DFT results

Calculations on manganese indium chloride (Mn3In4Cl10) in I4/mmm, No. 139 with r²SCAN+U+rVV10 yield a magnetic moment of 0.00 μB/formula unit.
Calculations on calcium magnesium germanide (CaMgGe) in Pnma, No. 62 with r2SCAN meta-GGA yield a magnetic moment of 0.00 μB/formula unit.
With r2SCAN meta-GGA, we obtain for yttrium titanium niobium oxide (YTiNbO6) in Cm, No. 8 a magnetic moment of 0.00 μB/formula unit.
With r2SCAN meta-GGA, we obtain for calcium yttrium copper oxide (Ca3YCu4O8) in I4/mmm, No. 139 a magnetic moment of 0.00 μB/formula unit.
Calculations on L12 MnZn3 in Pm-3m with r2SCAN meta-GGA yield a magnetic moment of 0.00 μB/formula unit.
Calculations on iridium manganese silicide (Ir2MnSi) in I4/mmm, No. 139 with r2SCAN meta-GGA yield a magnetic moment of 0.00 μB/formula unit.
With r²SCAN+rVV10, we obtain for TiNiAl2 in Cmcm (remark: the magnetic order is undecided) a magnetic moment of 0.00 μB/formula unit.
Calculations on CdAg2GeO4 in I-42m, No. 121 with r2SCAN meta-GGA yield a magnetic moment of 0.00 μB/formula unit.
With r2SCAN meta-GGA, we obtain for calcium yttrium oxide (Ca2YO3) in Immm, No. 71 a magnetic moment of 0.00 μB/formula unit.
Calculations on VAlSb in P3112 with AM05 yield a magnetic moment of 0.14 μB/formula unit.
With r2SCAN meta-GGA, we obtain for MgAgAs-type PtLuSb a magnetic moment of 0.00 μB/formula unit.
With r²SCAN+rVV10, we obtain for calcium gallium arsenide (Ca5Ga2As6) in Pbam, No. 55 a magnetic moment of 0.00 μB/formula unit.
With r2SCAN meta-GGA, we obtain for La4CoSi in P-1 a magnetic moment of 0.00 μB/formula unit.
With r2SCAN meta-GGA, we obtain for Pd3Ti3SiP2 in P-62m, No. 189 a magnetic moment of 0.00 μB/formula unit.
With r²SCAN+rVV10, we obtain for Sc3Co2Pd intermetallic in P4/mmm, No. 123 a magnetic moment of 0.91 μB/formula unit.
With r2SCAN meta-GGA, we obtain for TaO2I in Cmcm, No. 63 a magnetic moment of 0.00 μB/formula unit.
Calculations on cesium scandium oxide (CsScO2) in Pna21, No. 33 with r2SCAN meta-GGA yield a magnetic moment of 0.00 μB/formula unit.
With BLYP, we obtain for NbMoCo6 intermetallic in P-6m2, No. 187 a magnetic moment of 1.59 μB/formula unit.
Calculations on Li2Ge2O5 in Ccc2, No. 37 with HSE06 hybrid DFT yield a magnetic moment of 0.00 μB/formula unit.
With r²SCAN+rVV10, we obtain for rubidium silver nickel fluoride (Rb2AgNiF6) in Fm-3m, No. 225 a magnetic moment of 1.0 μB/formula unit.
Calculations on osmium phosphide (OsP4) in P-1, No. 2 with r²SCAN+rVV10 yield a magnetic moment of 0.00 μB/formula unit.
Calculations on zinc iron nickel oxide (ZnFeNiO4) in Imma, No. 74 with HSE06 hybrid DFT yield a magnetic moment of 0.00 μB/formula unit.
Calculations on Ca3RuO5 in P4/mbm with r2SCAN meta-GGA (remark: the magnetic order is undecided) yield a magnetic moment of 2.00 μB/formula unit.
With r2SCAN meta-GGA, we obtain for Fe2IrPt in P4/mmm a magnetic moment of 0.00 μB/formula unit.